DFT results

HSE06 gives Sc2CI2 (R-3m, #166) a calculated Eg^dir of 1.08 eV.